{"formula": "monoclinic MgNb2O4", "sg": "Cc, #9", "xc": "r²SCAN", "unit cell volume (Z = 4) [Å³]": 314.4}
{"formula": "tetragonal NbGeO4", "sg": "I-4m2, #119", "xc": "PET-OMAD-S (machine-learned potential)", "volume of the unit cell (12 atoms) [Å³]": 146.8}
{"formula": "tetragonal Fe2KSe2", "sg": "I4/mmm, #139", "xc": "GGA-PBEsol", "conventional cell volume (10 atoms) [Å³]": 198.5}
{"formula": "h-boron nitride", "sg": "P6_3/mmc, #194", "xc": "vdW-DF-cx", "cell volume [Å³]": 34.59, "number of atoms in the cell": 4}
{"formula": "triclinic sodium pentafluoroorthotellurate (NaTeOF5)", "sg": "P1, #1", "xc": "r2SCAN+rVV10", "volume of the conventional unit cell (Z = 1) [Å³]": 112.1}
{"formula": "rhombohedral TiTa", "sg": "R-3m, #166", "xc": "r²SCAN", "cell volume V (hexagonal axes) [Å³]": 107.7, "number of atoms in the cell": 6, "volume per atom [Å³]": 17.96}
{"formula": "monoclinic VCo", "sg": "P2/m, #10", "xc": "r²SCAN", "cell volume V [Å³]": 68.59, "number of formula units Z": 3}
{"formula": "tetragonal Sc4FeCo3", "sg": "I4/mmm, #139", "xc": "r²SCAN", "cell volume V [Å³]": 252.3, "number of atoms in the cell": 16}
{"formula": "hexagonal Zr4GaSiC2", "sg": "P-6m2, #187", "xc": "HSE03", "cell volume (8 atoms) [Å³]": 131.8, "volume per atom [Å³]": 16.48}
{"formula": "monoclinic FeRuRh10", "sg": "C2/m, #12", "xc": "vdW-DF2", "remark": "not the ground state", "conventional cell volume (Z = 2) [Å³]": 363.1}
{"formula": "orthorhombic OsNi5", "sg": "Cmmm, #65", "xc": "r2SCAN+rVV10", "conventional cell volume (12 atoms) [Å³]": 131.3, "volume per atom [Å³]": 10.94}
{"formula": "trigonal ScPd2Mg2", "sg": "P-3m1, #164", "xc": "GGA-PBEsol", "volume of the conventional unit cell (5 atoms) [Å³]": 95.74}
{"formula": "trigonal GaAlS3", "sg": "P31c, #159", "xc": "r2SCAN+rVV10", "volume of the conventional unit cell [Å³]": 1415, "number of formula units Z": 14}
{"formula": "Zr2Zn2GaSn", "sg": "P-6m2", "xc": "HSE06", "unit cell volume (6 atoms) [Å³]": 110.6}
{"formula": "orthorhombic Ti3PdN", "sg": "Cmcm, #63", "xc": "r²SCAN", "unit cell volume (20 atoms) [Å³]": 273.4}
{"formula": "hexagonal Cs2ScAsSe", "sg": "P-6m2, #187", "xc": "GGA-PBEsol", "unit cell volume [Å³]": 194.5, "number of formula units Z": 1}
{"formula": "cubic ThNH", "sg": "F-43m, #216", "xc": "r²SCAN", "cell volume V [Å³]": 175.3, "number of formula units Z": 4}
{"formula": "NaAlAsH", "sg": "P63mc", "xc": "r²SCAN", "unit cell volume (8 atoms) [Å³]": 148.6}
{"formula": "VSnPtSe6", "sg": "P3m1", "xc": "rev-vdW-DF2", "unit-cell volume [Å³]": 202.7, "number of atoms in the cell": 9, "volume per atom [Å³]": 22.52}
{"formula": "tetragonal Cs2BiOF5", "sg": "I4mm, #107", "xc": "vdW-DF-cx", "volume of the conventional unit cell [Å³]": 399.5, "number of atoms in the cell": 18}
{"formula": "monoclinic Pb2SiGe2", "sg": "Cm, #8", "xc": "GGA-PBEsol", "volume of the unit cell [Å³]": 568.9, "number of atoms in the cell": 20}
{"formula": "Pd2Ag2Zn", "sg": "I4/mmm", "xc": "r²SCAN", "unit cell volume [Å³]": 154.7, "number of formula units Z": 2}
{"formula": "Na2Se", "sg": "P63/mmc", "xc": "r²SCAN", "unit-cell volume (Z = 2) [Å³]": 135.8, "volume per atom [Å³]": 22.64}
{"formula": "Rb2LaYO4", "sg": "P2/m", "xc": "SevenNet-0 (machine-learned potential)", "cell volume V [Å³]": 150.7, "number of atoms in the cell": 8}